Computed values

According to r²SCAN, InCu$_{2}$Th in #194 has a quadrupole coupling size (Cu) of 6.83 MHz, a highest NQR line (Cu) of 3.41 MHz, a field gradient Vzz (In) of 9.42 ×10²¹ V/m², a field gradient's asymmetry (In) of 0.00, a quadrupole coupling size (In) of 176 MHz and a highest NQR line (In) of 29.3 MHz.
At the r2SCAN and r2SCAN+rVV10 level, Ba$_{3}$Sb$_{2}$P in #189 (remark: signs depend on the cell's orientation) shows an ions' part of the Pockels coefficient (r11) of 0.18 pm/V.